Calculated properties

When InPt2 (No. 194) (+1% biaxial strain in the (0001) plane) is calculated with MS0, the density of states within about 0.2 eV of the Fermi level is 0.362 states/eV per atom, the energy relative to the unstrained cell is 4.552 meV/atom and the mean in-plane stress, positive in tension is 4.295 GPa.

When AlAgP2S6 (No. 5) is calculated with DFT-HSE06, the calculated band gap is 2.82 eV.

We ran r2SCAN+rVV10 on LiAlSe2 (lithium aluminum selenide) (No. 115) (temperature: 300) and found that its lattice thermal conductivity along c at 300 K by the Boltzmann equation in r2SCAN is 9.33 W/(m K).

When F (fluorine) (No. 166) (at 8 GPa) is calculated with r2SCAN+D3(BJ) (remark: doubtful: two programs disagree under rVV10), the hole mass (harmonic mean over directions) is 2.566 m_e.

We ran DFT-PBEsol on Pd7P3 (No. 148) and found that its electron phonon coupling lambda is 0.51, its three lowest branches share of lambda is 26 %, its superconducting temperature is 0.75 K, its superconducting temperature anisotropic is 0.79 K, its superconducting temperature by McMillan's formula is 0.91 K and its superconducting temperature by Allen and Dynes formula is 0.93 K. Experimentally, it has a superconducting temperature of 1 K (rhombohedral, high-temperature form).

We ran DFT-r2SCAN on Ag2Au3In (Pmmn) and found that its resistivity times mean free path along worst axis is 16.6 ×10⁻¹⁶ Ω m².

We ran r2SCAN+rVV10 on Bi2Ba3O (No. 63) and found that its least plasma energy over polarisations is 0.20 eV, its ratio of the second-greatest to the greatest of the three principal plasma energies is 0.73, its share of sunlight that a flat surface absorbs is 58 %, its transmittance of daylight through a film 10 nm thick is 61 %, its plasmonic quality −ε1/ε2 at 633 nm is 0.00 and its reflectance at 633 nm is 30 %.

When MoY3O6 (No. 148) is calculated with r2SCAN+U, the shear modulus is 60.8 GPa, the Young's modulus is 162 GPa, the Poisson ratio is 0.33, the density is 5.35 g/cm³, the hydrostatic bulk modulus is 159 GPa and the universal anisotropy index is 0.29.

We ran DFT-r2SCAN on Al2Mg3Y2 (No. 65) and found that its unscreened plasma energy of free electrons is 3.53 eV, its least unscreened plasma energy over polarisations is 2.57 eV, its lowest plasmon is 13.00 eV, its plasmonic quality −ε1/ε2 at 633 nm is 0.57, its sunlight absorbed by an opaque piece is 33 % and its daylight through a 10 nm film is 24 %.

When a vacant K site (Va_K) in K6Si2O7 (No. 14) (site 4e at 0.47 0.15 0.09) is calculated with r2SCAN with HSE06 band edges (remark: further charges may be stable), the transition level above valence band (0/-1) is 1.57 eV and the transition level below conduction band (0/-1) is 3.68 eV.

We ran DFT-r2SCAN on MnSr2O3S (No. 129) and found that its net moment is 0.00 μB per atom.

We ran r2SCAN+rVV10 on LiNaRbBr3 (No. 12) and found that its volume is 29.7 Å³ per atom.

We ran DFT-PBEsol on CaLaInSn (F-43m) and found that its lowest optical phonon at the zone centre (negative if imaginary) is 104.7 cm⁻¹, its electron-phonon coupling constant λ is 0.735 and its electrons' mean free path at 300 K is 3.252 nm.

When La4Ba3S9 (No. 146) is calculated with DFT-PBEsol, the mean electron mass is 1.17 electron masses.

When Mn6Te5S (No. 146) (-0.8% uniaxial strain along [11-20]) is calculated with DFT-r2SCAN, the net moment is 0.00 μB per atom.

We ran DFT-PBEsol on YNaSSe (Cmmm) and found that its bulk modulus is 57 GPa.